compound & space group & case & theory & remark & magnetization M [μB/atom] \\
\hline
CoNi$_{6}$V$_{2}$ & Fmmm & - & r2SCAN & - & 0.00 \\
BaF$_{8}$K$_{2}$Np & I$\bar{4}$m2 & - & r²SCAN+U & - & 0.25 \\
hexagonal GaInO$_{3}$ & - & - & B3LYP & - & 0.00 \\
wurtsalt N$_{2}$ZnZr & P3m1 & - & HSE06 & - & 0.00 \\
AgCu4CoSn2 & Pmm2 & +1% biaxial strain in the (010) plane & PBEsol & doubtful & 0.07 \\
BiGd$_{4}$S$_{4}$Sb & P4/mmm & - & HSE06 & - & 2.79 \\
HOTm & Pnma & - & rev-vdW-DF2 & 4f moments left out & 0.00 \\
GdIn2O4 & P31m & - & r2SCAN & the magnetic order is undecided & 0.33 \\
BaCu2GeSe4 & P3121 & - & r²SCANh & - & 0.00 \\
NiMo2O7 & C2/c & - & r²SCAN+U+rVV10 & the magnetic order is undecided & 0.20 \\
Mn$_{2}$NiPt$_{5}$ & Pbam & - & r2SCAN & - & 1.26 \\
Rb2RhS2 & Immm & - & r²SCAN+rVV10 & - & 0.00 \\
NiGeO3 & R32 & - & HSE06 & - & 0.40 \\
Co$_{3}$Ni$_{6}$Pd(010) surface & P2$_{1}$/m & 3.5 Å film & HISS & - & 1.18 \\
Ni$_{7}$O$_{24}$P$_{6}$ & P$\bar{1}$ & - & r²SCAN+U & the magnetic order is undecided & 0.27 \\
Cs$_{2}$F$_{12}$MoV$_{3}$ & R$\bar{3}$m & - & r²SCAN+U & - & 0.61 \\